Simulation summary

tetragonal AgCCrY$_2$ (P4/mmm, tetragonal), Lu substituting for Y (LuY), 1 out of 12 by r²SCAN+rVV10 → density of states N(E) averaged over approximately E$_F$ ± 0.4 eV 0.414 states/eV per atom, spin polarisation of the electronic states near the Fermi level -4.71 %, net μ$_{spin}$ per cell 15.21 μ_B, largest atomic spin magnetic moment 2.462 μ_B
TaNiCuZn (F-43m) by r²SCAN+rVV10 → density of states N(E) averaged over approximately E$_F$ ± 0.4 eV 0.420 states/eV per atom
Ca2LaAl9 (C2/m), neutral La interstitial, 36-atom cell by r²SCAN+D4 → density of states N(E) averaged over approximately E$_F$ ± 0.4 eV 0.407 states/eV per atom
monoclinic Ag$_3$Cu$_2$ (C2/m, monoclinic) by r2SCAN meta-GGA (remark: doubtful: the k-mesh, or the interpolation on it, may be too coarse) → density of states N(E) averaged over approximately E$_F$ ± 0.4 eV 0.271 states/eV per atom
monoclinic Mg$_2$Mo$_3$O$_8$ (C2/m, monoclinic) by DFT (PBEsol) (remark: doubtful: two programs disagree under PBEsol) → density of states N(E) averaged over approximately E$_F$ ± 0.4 eV 0.272 states/eV per atom
Re13Fe3 (Amm2) by r2SCAN meta-GGA → density of states N(E) averaged over approximately E$_F$ ± 0.4 eV 0.771 states/eV per atom, spin polarisation of the electronic states near the Fermi level -5.51 %, largest atomic spin magnetic moment 2.203 μ_B
kotulskite (palladium monotelluride) (P6$_3$/mmc, hexagonal) by rSCAN → density of states N(E) averaged over approximately E$_F$ ± 0.4 eV 0.506 states/eV per atom
tetragonal Ba$_2$CuHgO$_4$ (P4/mmm, tetragonal) by revTPSS → density of states N(E) averaged over approximately E$_F$ ± 0.4 eV 0.102 states/eV per atom
Nb3Co3GeSi2 (P-6), Ga substituting for Si (next to 3 Co and 6 Nb), 25% Ga by DFT (PBEsol) (remark: doubtful: the average over energy may be far from the value at the Fermi level itself, and can even change the other way) → density of states N(E) averaged over approximately E$_F$ ± 0.4 eV 0.846 states/eV per atom, spin polarisation of the electronic states near the Fermi level -2.24 %
VPt2S6 (R-3), spins ferromagnetic by r2SCAN meta-GGA → density of states N(E) averaged over approximately E$_F$ ± 0.4 eV 0.433 states/eV per atom, spin polarisation of the electronic states near the Fermi level 66.10 %, largest atomic spin magnetic moment 1.347 μ_B
tetragonal plutonium (I4/mmm, tetragonal) by PBEsol+SOC → density of states N(E) averaged over approximately E$_F$ ± 0.4 eV 3.179 states/eV per atom, largest atomic spin magnetic moment 3.835 μ_B, maximum on-site orbital magnetic moment (absolute value) 1.399 μ_B
Ba2AuAgAs2 (Amm2) by DFT-LDA → density of states N(E) averaged over approximately E$_F$ ± 0.4 eV 0.089 states/eV per atom
Fe3GaSi2 (P6/mmm), -1.6% biaxial strain in the (0001) plane by DFT-LDA → density of states N(E) averaged over approximately E$_F$ ± 0.4 eV 0.552 states/eV per atom, largest atomic spin magnetic moment 1.448 μ_B
MgLaPt (P4/nmm), Au substituting for Pt, 1 in 8 by TM → density of states N(E) averaged over approximately E$_F$ ± 0.4 eV 0.722 states/eV per atom
tetragonal H$_5$K$_2$Ti (P4/mmm, tetragonal) by r2SCAN meta-GGA → density of states N(E) averaged over approximately E$_F$ ± 0.4 eV 0.357 states/eV per atom, largest atomic spin magnetic moment 0.699 μ_B
tetragonal Al$_2$Ni$_2$Sc (P4/nmm, tetragonal), Ta substituting for Sc (TaSc), 1 out of 8 by optB86b-vdW → density of states N(E) averaged over approximately E$_F$ ± 0.4 eV 0.691 states/eV per atom
monoclinic Al$_7$Co$_2$Fe$_2$ (C2/m, monoclinic) by DFT (PBEsol) → density of states N(E) averaged over approximately E$_F$ ± 0.4 eV 0.598 states/eV per atom, spin polarisation of the electronic states near the Fermi level -14.34 %, largest atomic spin magnetic moment 0.944 μ_B
tetragonal HfNi$_2$Si$_2$ (I4/mmm, tetragonal), Mo substituting for Ni (MoNi), 1 out of 10 by HSE06 hybrid DFT → density of states N(E) averaged over approximately E$_F$ ± 0.4 eV 0.366 states/eV per atom
tetragonal AgIr$_{10}$Ni (I4/mmm, tetragonal) by DFT (PBEsol) → density of states N(E) averaged over approximately E$_F$ ± 0.4 eV 1.026 states/eV per atom, Hill shear modulus 183.6 GPa, Hill-averaged Young's modulus 464.4 GPa, max. Γ phonon freq. (computed cell) 226.7 cm-1, mixing energy relative to Ir$_5$Ni and Ir$_5$Ag in the P4/mmm structure 35.31 meV atom⁻¹, Poisson's ratio (Voigt–Reuss–Hill average) 0.265
tetragonal Cu$_4$Ni (P4$_2$/m, tetragonal), P = 4 GPa by MS1 → density of states N(E) averaged over approximately E$_F$ ± 0.4 eV 0.498 states/eV per atom
AgSbSe3 (Cmcm) by r2SCAN meta-GGA → density of states N(E) averaged over approximately E$_F$ ± 0.4 eV 0.206 states/eV per atom
tetragonal RuTa$_3$W$_2$ (P4/mmm, tetragonal), Mn substituting for W (MnW), 1 out of 8 by DFT (PBEsol) → density of states N(E) averaged over approximately E$_F$ ± 0.4 eV 0.542 states/eV per atom
LaRhNiSi2 (I-4m2), Cu substituting for Ni, 1 in 5 by r2SCAN meta-GGA → density of states N(E) averaged over approximately E$_F$ ± 0.4 eV 0.728 states/eV per atom
hexagonal Al$_3$IrTa$_2$ (P6$_3$/mmc, hexagonal) by r²SCAN+rVV10 → density of states N(E) averaged over approximately E$_F$ ± 0.4 eV 0.483 states/eV per atom
cubic Co$_2$Np (Fd-3m, cubic) by BEEF-vdW → density of states N(E) averaged over approximately E$_F$ ± 0.4 eV 2.361 states/eV per atom, largest atomic spin magnetic moment 0.002 μ_B [measured: ordered moment = 0.5 μB (Laves phase, polycrystal, for Np, 5 K, field-induced ferromagnetic state above 25 kOe, neutron diffraction)]
CuIn2S2Se2 (C2) by DFT-LDA → density of states N(E) averaged over approximately E$_F$ ± 0.4 eV 0.633 states/eV per atom
tetragonal Ba$_4$Pd$_2$Pt (I-42d, tetragonal), Au substituting for Pt (AuPt), 1 out of 4 by HSE06 hybrid DFT → density of states N(E) averaged over approximately E$_F$ ± 0.4 eV 0.474 states/eV per atom
hexagonal C$_2$MoTa (P-6, hexagonal), neutral Ta vacancy (VTa) (site 2 of 3), calculated in a cell of 36 atoms by HSE12s → density of states N(E) averaged over approximately E$_F$ ± 0.4 eV 0.298 states/eV per atom
cubic Cr$_4$MoW (F-43m, cubic), (1,1) superlattice by vdW-DF-cx → density of states N(E) averaged over approximately E$_F$ ± 0.4 eV 1.322 states/eV per atom
tetragonal NiPd$_6$Rh (P4/mmm, tetragonal), Cu substituting for Rh (CuRh), 1 out of 4 by DFT (PBEsol) → density of states N(E) averaged over approximately E$_F$ ± 0.4 eV 1.582 states/eV per atom, spin polarisation of the electronic states near the Fermi level -23.32 %, net μ$_{spin}$ per cell 11.54 μ_B, largest atomic spin magnetic moment 0.918 μ_B
tetragonal LaMnNP (P4/nmm, tetragonal), ferromagnetic (001) planes stacked antiferromagnetically by r2SCAN meta-GGA → density of states N(E) averaged over approximately E$_F$ ± 0.4 eV 0.190 states/eV per atom, largest atomic spin magnetic moment 2.010 μ_B, energy referenced to the solution from a ferromagnetic initial guess 2.95 meV per Mn atom
rhombohedral CaGeIn$_4$Se$_8$ (R3m, rhombohedral) by HSE06 hybrid DFT → density of states N(E) averaged over approximately E$_F$ ± 0.4 eV 0.113 states/eV per atom